DFT results

* tetragonal Cs4Co3O8 (space group #81): r2SCAN+U unit-cell volume (15 atoms) 296.2 Å³, volume per atom 19.75 Å³